DFT results

Hf<sub>3</sub>TiN<sub>4</sub>Se<sub>2</sub> [#8] | DFT (PBEsol) | alloy formation enthalpy from the P-3m1 parent compounds Ti<sub>2</sub>N<sub>2</sub>Se and Hf<sub>2</sub>N<sub>2</sub>Se 17.92 meV atom⁻¹